DFT results

r²SCAN gives MnP-type IrSi (wavelength: 633, thickness: 10) a lowest plasma energy Ep over electric-field directions of 1.85 eV, a reflectivity at 633 nm of 36 %, a Q_LSP (−ε′/ε″) at 633 nm of 0.00, a L* value of 67, an a* of 1 and a CIE 1976 colour parameter b* of -6. PBEsol predicts that Y3Pd2Pt4In3 in P-3m1 (wavelength: 633, thickness: 10) has a lowest plasma energy Ep over electric-field directions of 4.77 eV, an ωp,mid/ωp,max (principal values) of 1, a reflectivity at 633 nm of 72 %, a Q_LSP (−ε′/ε″) at 633 nm of 1.53, a L* value of 77 and an a* of 15.